Simulation summary

Nb₅Ge₃B (P6₃/mcm); r²SCAN; density ρ: 8.33 g/cc; E_hull (compound itself excluded from the hull): -9 meV atom⁻¹; cohesive energy per atom: 6.19 eV per atom; N(EF): 0.49 per eV per atom
HfNiRhSi (P6₃mc); PBE; computed E_gap: 0.00 eV
WMoS₂Se₂ (Pm), 2D slab, layer number N = 1; PBE+D3(BJ); mean nearest-neighbour distance: 2.448 angstrom; geometric thickness (center to center of the outermost atoms): 3.255 angstrom; a-axis length: 3.220 angstrom; lattice parameter b: 5.578 angstrom
Th₃As₄ (I4̄3d), temperature: 600, bands: hse06, carriers: electrons, doping: 19; phonons at Γ and the response to a field (r2SCAN); εs (AMSET input): 34.1; effective polar phonon energy: 24 meV